First-principles data

## LiTaSe2 [R-3m], temperature: 300, bands: hse06, carriers: holes, doping: 19
phonons at Γ and the response to a field (r2SCAN) results
ε_static as supplied to AMSET: 16.1
effective polar phonon energy: 40 meV

## Ga4SnO8 [C2/m]
phonons at Γ and the response to a field (r2SCAN) results
ε_static as supplied to AMSET: 9.7
effective polar phonon energy: 71 meV